{"formula": "AuCd₂AlTe₄", "sg": "I-42m, no. 121", "xc": "HSE", "unit-cell volume [Å³]": 521.5, "number of formula units Z": 2, "volume per atom [Å³]": 32.60}
{"formula": "TaAl", "sg": "Cmmm, no. 65", "xc": "PET-OMAD-S (machine-learned potential)", "remark": "doubtful", "conventional cell volume [Å³]": 65.25, "number of atoms in the cell": 4}
{"formula": "Cs2LiAgCl4", "sg": "P4mm", "xc": "PET-OMat-S (machine-learned potential)", "unit cell volume [Å³]": 251.1, "number of atoms in the cell": 8}
{"formula": "LiMn4FeW2O12", "sg": "P1", "xc": "r2SCAN+U", "unit cell volume (Z = 2) [Å³]": 444.4}
{"formula": "ordered InP₀.₂₅As₀.₅Sb₀.₂₅", "sg": "I-42m, no. 121", "xc": "GFN1-xTB (tight binding)", "unit-cell volume [Å³]": 465.0, "number of atoms in the cell": 16, "volume per atom [Å³]": 29.07}
{"formula": "antiperovskite Ni₂Fe₂N", "sg": "P4/mmm, no. 123", "xc": "r²SCAN", "unit cell volume [Å³]": 52.68, "number of atoms in the cell": 5}
{"formula": "Ga₂Al₂PSb₃", "sg": "P1, no. 1", "xc": "PET-OMAD-S+D3(BJ) (machine-learned potential)", "conventional cell volume [Å³]": 204.0, "number of formula units Z": 1}
{"formula": "NaAgSe", "sg": "F-43m", "xc": "GGA-PBEsol", "volume of the unit cell (Z = 4) [Å³]": 266.6}
{"formula": "Cu₂WS₂Se₂", "sg": "P2, no. 3", "xc": "PET-OMat-S+D3(BJ) (machine-learned potential)", "unit cell volume (Z = 1) [Å³]": 152.3}
{"formula": "U2NiSb4", "sg": "P-4m2", "xc": "GGA-PBE", "conventional cell volume (7 atoms) [Å³]": 170.1, "volume per atom [Å³]": 24.30}
{"formula": "antifluorite Rb2O", "sg": "Fm-3m", "xc": "revPBE", "conventional cell volume [Å³]": 345.4, "number of atoms in the cell": 12}
{"formula": "Rb₄IrO₄", "sg": "C2/m, no. 12", "xc": "MACE-MPA-0+D3(BJ) (machine-learned potential)", "unit cell volume [Å³]": 385.9, "number of atoms in the cell": 18}
{"formula": "ordered Hf₀.₅Zr₀.₅IrCoTl", "sg": "P-4m2, no. 115", "xc": "GGA-PBEsol", "unit cell volume [Å³]": 130.9, "number of atoms in the cell": 8, "volume per atom [Å³]": 16.37}
{"formula": "Ge₂SbGaTe₅", "sg": "P3m1, no. 156", "xc": "DFT-LDA", "cell volume V (Z = 1) [Å³]": 237.1}
{"formula": "ordered Cd₀.₅Mg₀.₅Se₀.₂₅Te₀.₇₅", "sg": "R3m, no. 160", "xc": "HSE", "unit-cell volume (hexagonal axes) [Å³]": 785.1, "number of atoms in the cell": 24}
{"formula": "Mn12O7F17", "sg": "P1", "xc": "r2SCAN+U", "unit cell volume (36 atoms) [Å³]": 420.8}